When FeCr2Se4 (No. 227) is calculated with PBEsol, the unit cell volume is 1081 Å³ and the number of formula units Z is 8.

We ran PET-OMAD-S (machine-learned potential) on La2Rh2Bi (No. 127) and found that its unit cell volume is 231.4 Å³ and its number of formula units Z is 2.

When Hf3Sb4 (I4/mmm) is calculated with PET-OMAD-S (machine-learned potential), the unit cell volume is 311.5 Å³ and the number of atoms in the cell is 14.

We ran PBE+D3(BJ) on alpha-caesium lead triiodide and found that its unit cell volume (Z = 1) is 254.7 Å³.